compound; symmetry; system; theory; electronic heat capacity coefficient γ [mJ/(mol K²)]
orthorhombic Au₃NiPt₃Sn; Amm2; on the lattice of Pd3Pt3NiSn; PBEsol+DMFT; 21.760
Ru5InAl4; P4/mmm; on the lattice of Fe5InAl4; PBEsol+DMFT; 20.42
orthorhombic OSc₂Ti; Cmmm; -; PBEsol+DMFT; 10.568
tetragonal CdPdPt₄Sb; P4/mmm; -; PBEsol+DMFT; 5.390